Pt-Zn-Ga compound Pt₁₂ZnGa₃ [P4/mmm] by r²SCAN -> unscreened free-electron (Drude) plasma energy 4.50 eV, smallest principal value of unscreened ħω_p 4.06 eV, first (lowest) plasmon energy 21.22 eV, solar absorptivity of the opaque material 40 %, T_lum (film thickness 10 nm) 10 %, width of the energy range where the principal components of Re ε differ in sign 0.00 eV
Y-Ir-Al compound YIr₂Al₅ [Immm] by r²SCAN -> unscreened free-electron (Drude) plasma energy 4.89 eV, smallest principal value of unscreened ħω_p 4.47 eV, first (lowest) plasmon energy 17.34 eV, plasmonic quality factor −ε_1/ε_2 at 633 nm 0.22, solar absorptivity of the opaque material 38 %, T_lum (film thickness 10 nm) 24 %